Simulation summary

## C14H12B2O4 (P21/c)
r2SCAN+rVV10 results
conduction-band effective mass: 2.50 m₀